Simulation summary

At the HSE06 level, YKSiSe2S2 (P2_1) shows a calculated E_g (direct) of 3.486 eV.